At the DD-RSH-CAM level, K on Ba's site in Ba2Sc2(B2O5)(BO3)2 [C2/c] (remark: further charges may be stable) shows a (0/−1) level relative to the valence band maximum of 1.94 eV and a (0/−1) level's depth below the conduction band minimum of 5.71 eV.